DFT results

Compound & Space group & Case & Theory & Surface ionization potential (IP) [eV] \\
\hline
(011) K₆RbCs₂P₃ surface & Pmmn & - & DFT-r2SCAN & 1.75 \\
Rb$_2$NbF$_6$ & No. 164 & (10$\bar{1}$0) face, top layer RbF, then 2 F, from the bulk band edges & DFT-r2SCAN & 2.40 \\
aluminum oxybromide & No. 29 & (010) face & r2SCAN+rVV10 & 7.17 \\
BaMoO3 & C2221 & (001) surface, ending in BaO3 over Mo, from the bulk band edges & r2SCAN+U & 3.09 \\
Ag$_2$CdGeSe$_3$Te & No. 8 & (010) face, film 12.6 angstroms in thickness & GAM & 5.46 \\
Ag$_3$InAl$_2$Se$_6$ & No. 82 & (103) face, top layer 3 Ag, then 2 Se, from the bulk band edges & r2SCAN+rVV10 & 5.73 \\
Ag2PtF6 & R-3 & (0001) surface, ending in 3 F over Ag, from the bulk band edges & r2SCAN+rVV10 & 7.64 \\
HgPbO$_3$ & No. 148 & (11$\bar{2}$0) face, film 5.8 angstroms in thickness & SCAN & 7.14 \\
KSrCl$_3$ & No. 148 & (0001) face & r2SCAN+rVV10 & 7.00 \\
Ba3As4 & Fdd2 & (101) surface, ending in 2 As over 3 Ba, from the bulk band edges & DFT-HSE06 & 3.92 \\
LaTaON2 & Fmmm & (110) surface, ending in ON over La2Ta2N2, from the bulk band edges & DFT-HSE06 & 5.11 \\
scandium(III) sulfide & No. 70 & (001) face, top layer ScS$_2$, then Sc$_2$S$_2$, from the bulk band edges & DFT-r2SCAN & 5.54 \\
silver aluminium selenide & No. 84 & (101) face, film 8.6 angstroms in thickness & DFT-PBEsol & 5.82 \\
AlCrF$_6$ & No. 148 & (01$\bar{1}$2) face, top layer F, then 2 F, from the bulk band edges & DFT-HSE06 & 11.05 \\
Al$_5$C$_3$N & No. 186 & (10$\bar{1}$0) face, top layer Al$_3$CN, then Al$_4$C$_4$, from the bulk band edges & DFT-r2SCAN & 4.18 \\
BaTeSe$_3$ & No. 62 & (001) face, top layer Se, then Ba, from the bulk band edges & DFT-HSE06 & 5.05 \\